DFT results

| compound | symmetry | functional | remark | E_f [eV atom⁻¹] | lab value |
|---|---|---|---|---|---|
| intermetallic Ni2Al3 | I4/mmm | DFT (LDA) | doubtful: it includes the strain energy of another functional's geometry | -0.5 | Ni2Al3 (P-3m1): formation enthalpy = -0.585 eV/atom (298 K) |